DFT results

| formula | symmetry | method | result |
|---|---|---|---|
| Rh3Zn2Ge | Cmmm | r2SCAN | resistivity times mean free path along worst axis 19.5 ×10⁻¹⁶ Ω m² |
| MnCo2Zn | P4/mmm | r2SCAN | resistivity times mean free path along worst axis 46.4 ×10⁻¹⁶ Ω m² |
| Fe2Pd2Pt | Immm | r2SCAN | resistivity times mean free path along worst axis 15.9 ×10⁻¹⁶ Ω m²; spin polarisation of current 43 % |
| La5Si2C2 | Pbam | r2SCAN | resistivity times mean free path along worst axis 170 ×10⁻¹⁶ Ω m² |
| Sc8Cu2Al | C2/m | r2SCAN | resistivity times mean free path along worst axis 58.8 ×10⁻¹⁶ Ω m² |
| V4MnSi3 | I4/mcm | r2SCAN | resistivity times mean free path along worst axis 40.6 ×10⁻¹⁶ Ω m² |
| SnSiP3 | Pnma | r2SCAN | resistivity times mean free path along worst axis 39.3 ×10⁻¹⁶ Ω m² |
| Zr2Fe3Ir | R-3m | r2SCAN | resistivity times mean free path along worst axis 13.8 ×10⁻¹⁶ Ω m²; spin polarisation of current 10 % |
| Mg4In5Sn2 | P2/m | r2SCAN | resistivity times mean free path along worst axis 14.2 ×10⁻¹⁶ Ω m² |
| CeBi2Cu2O4S2 | I4/mmm | r2SCAN | resistivity times mean free path along worst axis 651 ×10⁻¹⁶ Ω m²; spin polarisation of current 93 % |
| VFe6Si5 | Immm | r2SCAN | resistivity times mean free path along worst axis 372 ×10⁻¹⁶ Ω m² |
| Fe8Sn2B3 | Pmmn | r2SCAN | resistivity times mean free path along worst axis 29.2 ×10⁻¹⁶ Ω m²; spin polarisation of current 44 % |
| TiW | P21/m | r2SCAN | resistivity times mean free path along worst axis 9.49 ×10⁻¹⁶ Ω m² |
| WMoRh6 | P-6m2 | r2SCAN | resistivity times mean free path along worst axis 10.6 ×10⁻¹⁶ Ω m² |
| BiNi2Te2 | R-3m | r2SCAN+rVV10 | resistivity times mean free path along worst axis 15.5 ×10⁻¹⁶ Ω m² |
| LaIr3Ga4 | P4/mmm | r2SCAN | resistivity times mean free path along worst axis 15.2 ×10⁻¹⁶ Ω m² |